## BaAuAgSn2 (space group F222)
HISS+SOC results
unit-cell volume (Z = 4): 529.8 Å³

## Be4Te3O (space group P-43m)
PBEsol results
unit-cell volume (Z = 1): 138.2 Å³

## Ca2CoGaO5 (space group C2, no. 5)
r2SCAN results
unit-cell volume: 425.5 Å³
number of formula units Z: 4

## USi2 (space group I41/amd)
BLYP results
unit-cell volume: 231.1 Å³
number of atoms in the cell: 12

## CdAs2 (cadmium diarsenide) (space group I4122, no. 98)
PET-OMat-S (machine-learned potential) results
unit-cell volume: 319.7 Å³
number of formula units Z: 4

## YSiTe3 (space group P-1, no. 2)
r2SCAN results
unit-cell volume: 355.8 Å³
number of atoms in the cell: 10

## cubic SbNa3 (space group Fm-3m)
PBE results
unit-cell volume: 426.6 Å³
number of formula units Z: 4

## HfZrGeSi (space group P4/mmm, no. 123)
AM05 results
unit-cell volume: 76.84 Å³
number of atoms in the cell: 4
volume per atom: 19.21 Å³

## CsLiSO4 (space group P31c)
r2SCAN results
unit-cell volume (Z = 2): 229.2 Å³

## PbFeO(BO3) (space group Pnma, no. 62)
PBE results
unit-cell volume (28 atoms): 365.4 Å³
volume per atom: 13.05 Å³

## PrNiBi2 (space group P4/nmm, no. 129)
r2SCAN results
unit-cell volume (8 atoms): 205.6 Å³
volume per atom: 25.70 Å³

## BaSr2NiO4 (space group C2/c, no. 15)
rigid-ion Morse (force field) results
unit-cell volume: 544.4 Å³
number of atoms in the cell: 32

## Sc2Pt2InGa3 (space group Cm)
r2SCAN results
unit-cell volume: 284.8 Å³
number of formula units Z: 2

## Ni2AuIn2 (space group P3m1, no. 156)
PBEsol results
unit-cell volume (Z = 1): 82.93 Å³
volume per atom: 16.59 Å³

## VFeCoPd (space group Pmmm, no. 47)
PBEsol results
remark: doubtful
unit-cell volume: 48.12 Å³
number of formula units Z: 1

## Co2MgSi (space group Immm)
PBEsol results
unit-cell volume (Z = 2): 89.54 Å³

## TaW5Ti2 (space group I4/mmm)
PBEsol results
unit-cell volume: 252.4 Å³
number of atoms in the cell: 16

## Si4BC4P (space group R3m, no. 160)
r2SCAN results
unit-cell volume (hexagonal axes, Z = 3): 318.0 Å³

## Ru2Al3 (space group P-3m1)
PBEsol results
unit-cell volume: 76.20 Å³
number of formula units Z: 1

## SrNi4PtSi3 (space group Cmcm, no. 63)
r2SCAN results
unit-cell volume: 533.5 Å³
number of formula units Z: 4

## Ag2HgZrSTe3 (space group Cm, no. 8)
PBEsol results
unit-cell volume: 476.4 Å³
number of atoms in the cell: 16

## Al4SbAs3 (space group P3m1, no. 156)
PET-MAD-S 1.6 (machine-learned potential) results
unit-cell volume: 196.1 Å³
number of formula units Z: 1
volume per atom: 24.52 Å³

## RhMoO5 (space group Pmma, no. 51)
PBEsol results
unit-cell volume: 156.8 Å³
number of formula units Z: 2

## rock-salt LiBr (space group Fm-3m)
r2SCAN results
unit-cell volume: 162.5 Å³
number of formula units Z: 4

## Mn3SeS2 (space group P63/mmc, no. 194)
r²SCAN+rVV10 results
unit-cell volume: 213.6 Å³
number of formula units Z: 2

## Ru3TiAl2 (space group P-3m1, no. 164)
LDA results
unit-cell volume (Z = 1): 79.27 Å³
volume per atom: 13.21 Å³

## SrAg2Zn2 (space group I4/mmm, no. 139)
r2SCAN results
unit-cell volume (10 atoms): 219.7 Å³
volume per atom: 21.97 Å³

## Cr2ThO6 (space group Fddd, no. 70)
r²SCAN+rVV10 results
unit-cell volume (Z = 8): 857.5 Å³

## cotunnite-type europous chloride
r²SCAN+rVV10 results
unit-cell volume: 294.0 Å³
number of atoms in the cell: 12

## Lu3O4I (space group R-3m, no. 166)
PBE results
unit-cell volume (hexagonal axes, Z = 3): 403.9 Å³
volume per atom: 16.83 Å³

## Ba2CaB2Se6 (space group C2/m, no. 12)
r2SCAN results
unit-cell volume (Z = 2): 609.5 Å³

## ScWMoB6 (space group Pbam)
r2SCAN results
unit-cell volume (Z = 4): 339.5 Å³